{"formula": "rhombohedral LiTaTeO₆", "sg": "R3, no. 146", "case": "temperature: 300, mass of: Li, mass: 23.0", "xc": "Boltzmann equation in the hybrid HSE06, with Li's mass set to 23", "wave-like tunneling fraction of κL at 300 K from the HSE06 Boltzmann transport equation with one element's atomic mass altered [%]": 4.99, "four-phonon scattering fraction for heat-carrying phonons at 300 K (BTE, HSE06, one element's mass changed) [%]": 11.4, "MFP above which phonons carry half of the heat at 300 K (HSE06 Boltzmann transport, mass of one element altered) [nm]": 42.9, "a-axis lattice thermal conductivity at 300 K (BTE, HSE06, atomic mass of one element modified) [W/(m·K)]": 6.39, "BTE-calculated LTC along the b axis at 300 K using the HSE06 hybrid functional with one element assigned a different mass [W/(m·K)]": 6.39, "c-axis κL at 300 K (HSE06, phonon BTE, one element's mass modified) [W/(m·K)]": 10.25}